| formula | space group | case | functional | remark | result |
|---|---|---|---|---|---|
| tetragonal Mn2Pt5Zn | P4/mmm, #123 | - | DFT-r2SCAN | - | hyperbolic bandwidth 0.00 eV; metric chroma (C*) 1; lightness index L* 82; red–green coordinate a* 1; CIELAB b* -1; minimum plasma energy over polarizations 4.77 eV |
| hexagonal GaYZn | P63/mmc, #194 | - | DFT-r2SCAN | has imaginary modes | phonon ω_min (imaginary modes negative) -98 cm^-1; maximum phonon frequency 240 cm^-1 |
| trigonal O9Sb2Sr3Zn | P-3m1, #164 | holes in the valence band | HSE06+SOC | - | Seebeck coefficient at 300 K and a carrier concentration of 1e+18 cm⁻³ 740 uV/K; Seebeck coefficient at 300 K and a carrier concentration of 1e+19 cm⁻³ 542 uV/K; Seebeck coefficient at 300 K and a carrier concentration of 1e+20 cm⁻³ 346 uV/K; Seebeck coefficient at 300 K and a carrier concentration of 1e+21 cm⁻³ 161 uV/K |
| orthorhombic In2MgNi3 | Cmmm, #65 | - | DFT-r2SCAN | - | real dielectric function ε_1(633 nm) -1.6; optical dielectric constant (imaginary part, 633 nm) 9.3 |